SbTe2Se3 [No. 6]
functional: r2SCAN+SOC
remark: doubtful: the cell and its end members may not have kept one structure
mixing energy relative to SbTe5 and SbSe5 in the P2/m structure: -40.44 meV/atom